At the PET-MAD-S 1.6 (machine-learned potential) level, iridium indium sulfide (IrInS₄) (space group P2/m, No. 10) shows a unit cell volume of 117.9 Å³, a number of atoms in the cell of 6 and a volume per atom of 19.64 Å³.
According to revPBE+D3, S (space group P3121) has a unit cell volume of 76.54 Å³, a number of atoms in the cell of 3 and a volume per atom of 25.51 Å³.
According to PET-MAD-S 1.6 (machine-learned potential), Ga3AlAs4 (space group P3m1) has a unit cell volume (8 atoms) of 182.9 Å³.
At the LDA level, SrAl2TiO6 (space group I-42m) shows a unit cell volume (Z = 2) of 190.5 Å³ and a volume per atom of 9.526 Å³.
According to MACE-MPA-0 (machine-learned potential), silver cadmium gallium oxide (AgCd₂GaO₄) (space group Pmn2₁, No. 31) has a unit cell volume of 250.0 Å³, a number of formula units Z of 2 and a volume per atom of 15.62 Å³.
According to MACE-MPA-0 (machine-learned potential), CaCuOTe (space group Cmcm, No. 63) has a unit cell volume of 303.8 Å³ and a number of atoms in the cell of 16.
At the r2SCAN level, the V-Mn-Al-Ga compound V₃Mn₆Al₂Ga (space group Immm, No. 71) (remark: doubtful) shows a unit cell volume of 333.0 Å³ and a number of formula units Z of 2.
At the r2SCAN+rVV10 level, Pb₃(CO₃)₂(OH)₂ (space group C2, No. 5) shows a unit cell volume (Z = 2) of 365.4 Å³.
At the PBEsol level, PbMnC₂O₆ (space group R-3m, No. 166) shows a unit cell volume (hexagonal axes, 30 atoms) of 361.2 Å³ and a volume per atom of 12.04 Å³.
According to r2SCAN, thulium copper germanide (Tm₃Cu₄Ge₄) (space group Immm, No. 71) has a unit cell volume (Z = 2) of 371.1 Å³ and a volume per atom of 16.87 Å³.
At the SevenNet-0 (machine-learned potential) level, ordered Mo₀.₅W₀.₅O₃ (space group P4mm, No. 99) shows a unit cell volume (8 atoms) of 116.2 Å³.
According to r2SCAN, vanadium platinum germanide (V₄Pt₅Ge₅) (space group I-4, No. 82) has a unit cell volume (Z = 2) of 495.9 Å³ and a volume per atom of 17.71 Å³.